DFT results

* SnGe₃RuP₄ [P1]: r2SCAN volume of the unit cell (Z = 1) 171.6 Å³
* LiMoO₂ [P1̄]: r2SCAN unit cell volume 146.9 Å³, number of atoms in the cell 16, volume per atom 9.180 Å³